crystal	space group	case	method	remark	result
Na3ScCl6	R-3	-	PET-OMAD-S+D3(BJ) (machine-learned potential)	-	volume 23.5 Å^3/atom
Sr2Pt2InSn3	Cm	-	DFT (PBEsol)	-	θD^el 211.6 K
(11-23)-oriented YAl3Ge3 surface	R-3	-	r2SCAN meta-GGA	-	surface energy per unit area 0.71 J/m2
TiVAl	C2/m	-	r2SCAN meta-GGA	-	C11 189 GPa; C12 105 GPa; C13 72.6 GPa; C22 244 GPa; C23 20.5 GPa; C33 256 GPa
Y6GeS4	Cmcm	-	r2SCAN meta-GGA	-	DOS(EF) 0.44 per eV per atom
CsGaTe2	C2/c	-	HSE06 hybrid DFT	-	calculated bandgap 2.29 eV
Cd3In2Cl8	C2/m	-	r2SCAN with spin–orbit coupling	-	valence-band spin splitting 0.00 meV; linear-in-k valence-band spin-splitting parameter 0.00 eV Å; spin splitting ΔCB 0.00 meV; spin-splitting coefficient αCB 0.00 eV Å
4H-silicon carbide	-	Cl-C pair (Cl(C)–C(i))	HSE06 hybrid DFT	Cl_C–C_i(+1) has rearranged away from the named sites; shallow levels aren't counted	highest stable charge state 1 e
α-LiSiON	-	-	r2SCAN meta-GGA	-	dimensionless Fröhlich coupling strength for electrons 1.49; stabilisation energy of the electron polaron 149 meV; polaronic electron mass 0.67 m_0; Fröhlich α (holes) 3.56; binding energy E_pol of a hole polaron 367 meV; polaron-renormalized hole effective mass 6.8 m_0
Er3Au3Sb4	I-43d	300 K	r2SCAN meta-GGA	-	median vg of heat-carrying phonons 1.8 km s⁻¹
TiV2	I4/mmm	-	r2SCAN meta-GGA	-	L* 77; a* (CIELAB colour) -2; colour coordinate b* 3; C* (CIELAB color) 4
calcium nitride bromide	R3m	-	PET-OMat-S (machine-learned potential)	-	volume 20.9 Å^3/atom
Pa2Am4O11	C2	-	r2SCAN meta-GGA	-	valence band effective density of states Nv at room temperature 1.7e+21 per cm³; separation of the two highest valence bands in the VBM spin channel 0.01 eV; absolute VBM↑–VBM↓ separation 2.41 eV
BaMgZnSi2	I-4m2	-	r2SCAN meta-GGA	-	reflectance at 450 nm 51 %; reflectance at 550 nm 49 %; reflectance at 633 nm 46 %; reflectance at 650 nm 46 %
alpha-potassium gadolinium tungstate	-	-	r2SCAN meta-GGA	-	C44 58.0 GPa; C55 52.9 GPa; C66 44.4 GPa; C15 -0.4 GPa; C25 10.7 GPa; C35 23.6 GPa
VSe4	C2/c	300 K	r2SCAN+rVV10	-	lattice thermal conductivity 3.2 W/m·K; κL (isotopically pure) 3.2 W/m·K; lattice thermal conductivity at a grain size of 100 nm 2.2 W/m·K; lattice thermal diffusivity (D_lat) 2.0 mm²/s; heat capacity at constant volume (Cv) 1.58 MJ/(m³ K); anharmonic phonon line width in % of frequency (heat-capacity-weighted average) 2.1
Ti8SiGeC4S2	Imm2	8 GPa	r2SCAN meta-GGA	-	a-axis length 3.088 angstrom; b 23.79 angstrom; unit-cell edge length c 5.359 angstrom; volumetric mass density 5.025 g/cc; mean nearest-neighbor separation 2.225 angstrom; d_min(Ti–first shell) 2.105 angstrom
TaTiCN	P-6m2	-	HSE06 hybrid DFT	-	magnetic moment 0.20 Bohr magnetons per atom
NaAgF4	I4/mcm	-	r2SCAN meta-GGA	-	dimensionless Fröhlich coupling strength for electrons 6.63; average energy of the polar longitudinal-optic modes 38 meV
Dy6TmS8	Fm-3m	-	r2SCAN meta-GGA	-	formation enthalpy -2.35 eV/atom
Na2VBr4	Cmmm	-	r2SCAN+U+rVV10	-	calculated bandgap 2.92 eV
AgB3O5	Pna21	600 K	r2SCAN meta-GGA	-	phononic part of the thermal conductivity for heat flow along the crystallographic a axis 1.9 W/m·K; lattice thermal conductivity along [010] 1.8 W/m·K; κL,c 2.0 W/m·K
Pd5Cu2Al	Pbam	-	r2SCAN meta-GGA	-	unscreened Drude plasma frequency ħω_p 4.56 eV; minimum principal-axis bare plasma energy ħω_p,min 4.19 eV; localized surface plasmon resonance quality factor −ε1/ε2 at 633 nm 0.48; solar absorptance αs (opaque) 34 %; T_lum (film thickness 10 nm) 27 %; bandwidth of hyperbolic dispersion 0.00 eV
RhIrZnGe	F-43m	-	r2SCAN meta-GGA	-	C11 286 GPa; C12 194 GPa; C44 67.1 GPa